Calculated properties

HSE06 gives Br2ClFZn2 in Cmc2_1 a volume of the conventional unit cell (Z = 4) of 705.6 Å³.